{"compound": "CeLa3Tl4Se8", "space_group": "R-3m, no. 166", "method": "r²SCAN+rVV10", "theoretical band-gap energy [eV]": 1.0}
{"compound": "Au2Ni3La", "space_group": "P6/mmm, no. 191", "system": "double counting: fixed, bands: pbesol, kelvin: 600", "method": "PBEsol+DMFT at 600 K with a fixed double counting", "magnetic-ion share of the DMFT DOS at the gap edge where that share is smaller (0 if gapless or if a wide band sets the gap) [%]": 0.00}
{"compound": "amorphous Co40Fe40Hf20", "method": "r²SCAN", "remark": "a learned potential made the glass; some cells are partly ordered", "density d [g/cm3]": 10.2}
{"compound": "FePrNaH6", "space_group": "P3m1, no. 156", "method": "r²SCAN", "m_e* [m_e]": 1.00}
{"compound": "Bi3Mg4Ba2Sb(11-20) surface", "space_group": "P3m1, no. 156", "method": "r²SCAN", "γ_surf [J m-2]": 0.6}
{"compound": "AlTa4C2", "space_group": "Cmcm, no. 63", "method": "r²SCAN", "unscreened free-carrier plasma energy ħω_p [eV]": 3.44, "lowest of the three principal unscreened plasma energies [eV]": 2.57, "energy of the lowest plasmon mode [eV]": 22.16, "α_s (opaque sample) [%]": 45, "luminous transmittance of a 10 nm thick film [%]": 22, "hyperbolic spectral bandwidth Δ(ħω) [eV]": 0.00}
{"compound": "BiIn4Sb3", "space_group": "P-43m, no. 215", "method": "PET-OMat-S (machine-learned potential)", "average κ_L at room temperature [W m⁻¹ K⁻¹]": 4.385, "mean κ_lat of the monoisotopic crystal at room temperature [W m⁻¹ K⁻¹]": 4.390}
{"compound": "VCuKF7", "space_group": "C2/c, no. 15", "method": "r²SCAN+U", "largest atomic magnetic moment [μB]": 0.77, "μ_0M_s [T]": 0.00, "E(lowest non-FM order) − E(FM) [meV per magnetic atom]": -19}
{"compound": "GaCsS3", "space_group": "P21/c, no. 14", "method": "r²SCAN+rVV10 and r²SCAN", "Raman shift of the strongest line [cm^-1]": 319, "percentage of the total Raman spectral area in the strongest line": 28, "scattering efficiency of the strongest Raman-active phonon [×10⁻⁹ per cm per sr]": 350, "Raman efficiency summed over all modes [×10⁻⁹ per cm per sr]": 1300, "average electronic dielectric constant": 3.90}
{"compound": "MgBa3", "space_group": "Cmcm, no. 63", "method": "r²SCAN", "Ba–Mg nearest-neighbor distance [Å]": 3.92}
{"compound": "Fm-3m LiI(100)/F-43m ScNiSb(100)", "method": "r²SCAN+rVV10", "work of separation per unit area [J m-2]": 1.10, "shortest interfacial contact distance [Å]": 2.68, "dipole potential step across the interface [eV]": -0.961}
{"compound": "Bi2TeSe2", "space_group": "R-3m, no. 166", "method": "HSE06+D3", "average volume per atom [Å3/atom]": 29}
{"compound": "NiAs-type SnCu", "space_group": "P63/mmc, no. 194", "method": "r²SCAN", "unscreened plasma frequency [eV]": 8.18, "RMS Fermi velocity [×10⁵ m/s]": 12.4, "ρλ [×10⁻¹⁶ Ω m²]": 9.40, "minimum plasma frequency [eV]": 7.28, "Drude plasma energy (maximum over directions) [eV]": 8.59, "product of resistivity and electron mean free path along the most favourable axis [×10⁻¹⁶ Ω m²]": 8.66}
{"compound": "IrRhAsO6", "space_group": "P-31c, no. 163", "method": "r²SCAN", "rhodium electric field gradient (EFG) asymmetry parameter": 0.00, "V_zz at the As nucleus [×10²¹ V/m²]": 2.32, "arsenic electric field gradient (EFG) asymmetry parameter": 0.00, "absolute value of the nuclear quadrupole coupling constant of arsenic [MHz]": 17.4, "maximum arsenic nuclear quadrupole resonance (NQR) frequency [MHz]": 8.72}
{"compound": "CuCoHfSc", "space_group": "F-43m, no. 216", "method": "r²SCAN", "Sc 3d orbital occupancy per atom": 1.9, "centroid of the occupied Sc 3d PDOS (E_F = 0) [eV]": -2.05, "Hf 5d orbital occupancy per atom": 3.2, "centroid of the occupied Hf 5d PDOS (E_F = 0) [eV]": -2.21, "Co 3d orbital occupancy per atom": 7.8, "centroid of the occupied Co 3d PDOS (E_F = 0) [eV]": -2.12}
{"compound": "OsSrO3", "space_group": "C2/m, no. 12", "method": "r²SCAN shifted to the HSE06 gap", "RI (long-wavelength limit)": 2.36, "high-frequency dielectric constant": 5.58, "refractive index n (λ = 589 nm)": 2.68, "long-wavelength birefringence": 0.424, "birefringence at 589 nm": 0.694, "optical absorption edge at 1 μm⁻¹ (direct transitions only) [eV]": 2.35}
{"compound": "Cu2K3CsP2", "space_group": "Pm, no. 6", "method": "r²SCAN+rVV10", "V_zz at the Cs nucleus [×10²¹ V/m²]": -8.94, "cesium electric field gradient (EFG) asymmetry parameter": 0.33, "absolute value of the nuclear quadrupole coupling constant of cesium [MHz]": 0.741, "maximum cesium nuclear quadrupole resonance (NQR) frequency [MHz]": 0.157, "V_zz at the Cu nucleus [×10²¹ V/m²]": -10.5, "copper electric field gradient (EFG) asymmetry parameter": 0.01}
{"compound": "Al3Cu2", "space_group": "P-3m1, no. 164", "system": "Cu-site Pb (PbCu), 1/12 substitution", "method": "PBEsol+D3(BJ)", "mean density of states in a window of roughly ±0.4 eV centred on E_F [states/eV per atom]": 0.296}
{"compound": "PbAgNa2Cl6", "space_group": "R3, no. 146", "system": "neutral Cl vacancy (VCl) (site 2 of 2), 30-site supercell, all Δμ = 0 relative to the elemental phases", "method": "LDA", "remark": "doubtful: it includes the strain energy of another functional's geometry", "formation energy E_f [eV]": 1.2}
{"compound": "BCN:H glass (60 at.% B, 17 at.% C, 15 at.% N and 8 at.% H, 2.468 g/cm3)", "method": "r²SCAN", "remark": "a learned potential made the glass", "static k value": 10.675}
{"compound": "Sr5OS4", "space_group": "I4", "method": "r²SCAN and r²SCAN+rVV10", "ordinary refractive index": 2.047, "index of refraction for c-polarized light": 2.049}
{"compound": "lonsdaleite (C)", "space_group": "P63/mmc", "method": "PBEsol", "bulk modulus B_0 [GPa]": 451, "experiment": "C (diamond, Fd-3m): bulk modulus 442 GPa (isothermal)"}
{"compound": "PdMo2Ta3", "space_group": "P4/mmm, no. 123", "method": "r²SCAN", "CIELAB lightness L*": 83, "a* value": -1, "b* (CIELAB color)": 5, "chroma (C*_ab)": 5}
{"compound": "BiFeO3", "space_group": "R-3c", "method": "r²SCAN+U", "ΔE_hull [meV/atom]": 65, "ρ_calc [g/cm3]": 8.68, "spin-orbit-corrected formation energy per atom [eV per atom]": -1.374, "experiment": "BiFeO3 (R3c): density 8.37 g/cm³"}
{"compound": "perovskite cesium cadmium fluoride", "system": "absolute temperature 300 K", "method": "r²SCAN", "frequency at 50% cumulative lattice thermal conductivity for 100 nm grains [cm^-1]": 85, "frequency at 90% cumulative lattice thermal conductivity for 100 nm grains [cm^-1]": 207}
{"compound": "CuAgCdMg", "space_group": "F222, no. 22", "method": "PBEsol", "average volume per atom [Å3/atom]": 16}
{"compound": "CdLi2SiO4", "space_group": "Pmn21, no. 31", "system": "electron carriers", "method": "HSE06+SOC", "maximum PF/τ at room temperature [×10¹⁰ W/(m K² s)]": 2.8, "maximum PF/τ at 600 K [×10¹⁰ W/(m K² s)]": 7.7, "maximum PF/τ at 900 K [×10¹⁰ W/(m K² s)]": 14}
{"compound": "AmCuRbS3", "space_group": "Cmcm, no. 63", "method": "r²SCAN+rVV10", "average volume per atom [Å3/atom]": 24}
{"compound": "Rb4Cs4TeSe3", "space_group": "I4mm, no. 107", "method": "r²SCAN", "remark": "doubtful", "directionally averaged hole effective mass (harmonic mean) [m_e]": 3.259}
{"compound": "SnAu4Pd", "space_group": "C2/m, no. 12", "method": "r²SCAN+SOC", "ΔE_f [eV per atom]": -0.1}
{"compound": "C4H5F2NO2", "space_group": "P21/c, no. 14", "method": "r²SCAN+rVV10", "ΔE_f [eV per atom]": -0.7}
{"compound": "Zn4P6ON12", "space_group": "I-43m", "method": "r²SCAN", "remark": "signs depend on the cell's orientation", "r41^el [pm/V]": -0.68}